Simulation summary

Q: What does rev-vdW-DF2 give for GeO4Zr in Pmn21 (remark: doubtful: it includes the strain energy of another functional's geometry)?
A: The formation enthalpy is -2.6 eV/atom.

Q: What does SevenNet-0 (machine-learned potential) give for BaAg2SnO4 in I222?
A: The frequency of the lowest Γ-point optical mode (negative values denote imaginary frequencies) is 44.94 cm⁻¹.

Task: estimate the r2SCAN+rVV10 result for CeP2Se6 in P42/m.
Answer: first-neighbor distance r(P–Se) 2.17 Å and first-neighbor distance r(Ce–Se) 2.90 Å

Q: What does r2SCAN+rVV10 with HSE06 band edges give for F on Se's site in MgZnSe2 in P-4m2?
A: The (1+/1−) defect level above the top of the valence band is 2.38 eV and the (1+/1−) defect level below the bottom of the conduction band is 0.56 eV.

Task: estimate the DFT-r2SCAN result for BiO8P2Sc in P-3m1.
Answer: number of 6s electrons per bismuth atom in filled states 1.9, barycentre of the filled part of the Bi 6s band referenced to the valence band edge Ev -8.46 eV, number of 6p electrons per bismuth atom in filled states 1.1, barycentre of the filled part of the Bi 6p band referenced to the valence band edge Ev -3.79 eV, number of 3d electrons per scandium atom in filled states 1.1 and barycentre of the filled part of the Sc 3d band referenced to the valence band edge Ev -3.92 eV

Task: estimate the DFT-r2SCAN result for AlBBaO4 in Cm.
Answer: electron Fröhlich parameter αe 3.19, conduction-band polaron binding energy 168 meV, polaron-renormalized electron effective mass 1.0 m_e, hole Fröhlich coupling constant 6.73 and average longitudinal optical (LO) phonon energy 50 meV

Task: estimate the DFT-r2SCAN result for the (0 1 0) facet of LaP6Si2 in Cmc21 (top layer 3 P, then LaP3).
Answer: offset of the empty surface band minimum below the bulk CBM 0.19 eV and isotropic surface stress f (tensile positive) 1.0 N/m

Q: What does HSE06+BSE give for CsKSe in F-43m?
A: The binding energy of the lowest Q = 0 exciton is 0.598 eV and the excitation energy of the lowest-lying bright excitonic state is 2.486 eV.